{"compound": "Nb4TiC3 (niobium titanium carbide)", "space_group": "P63/mmc", "method": "MACE-MPA-0 (machine-learned potential)", "unit cell volume (16 atoms) [Å³]": 212.1}
{"compound": "F6 Sb1 Sc1", "space_group": "Cc", "method": "r²SCAN+rVV10", "volume of the conventional unit cell [Å³]": 478.7, "number of atoms in the cell": 32}
{"compound": "La2AlSi (lanthanum aluminum silicide)", "space_group": "P21/m", "method": "DFT-r2SCAN", "volume of the conventional unit cell (Z = 2) [Å³]": 222.7}
{"compound": "CoNiAu2Sn8", "space_group": "I4/mmm", "method": "DFT-PBEsol", "conventional cell volume [Å³]": 531.1, "number of formula units Z": 2}
{"compound": "PtPd2NiGe4 (platinum palladium nickel germanide)", "space_group": "Pm", "method": "DFT-r2SCAN", "unit-cell volume (8 atoms) [Å³]": 124.2, "volume per atom [Å³]": 15.52}
{"compound": "Tl2In2(PO4)2(SO4)", "space_group": "P212121", "method": "DFT-HSE06", "volume of the conventional unit cell (Z = 4) [Å³]": 1091}
{"compound": "C7H8N4Te", "space_group": "P21", "method": "PET-OMAD-S+D3(BJ) (machine-learned potential)", "unit cell volume (Z = 2) [Å³]": 414.0}
{"compound": "delta-WN", "method": "rev-vdW-DF2", "unit-cell volume [Å³]": 20.51, "number of formula units Z": 1}
{"compound": "ZrIn intermetallic", "space_group": "Cmcm", "method": "DFT-r2SCAN", "unit-cell volume [Å³]": 181.2, "number of formula units Z": 4}
{"compound": "Ga1 In5 P5 Sb1", "space_group": "Pmm2", "method": "DFT-r2SCAN", "volume of the unit cell (12 atoms) [Å³]": 313.9, "volume per atom [Å³]": 26.16}
{"compound": "Pd8AuGa2 intermetallic", "space_group": "Immm", "method": "DFT-r2SCAN", "unit cell volume [Å³]": 337.7, "number of formula units Z": 2}
{"compound": "Pd2Au6Sn intermetallic", "space_group": "P42/mnm", "method": "DFT-r2SCAN", "unit cell volume [Å³]": 312.3, "number of atoms in the cell": 18}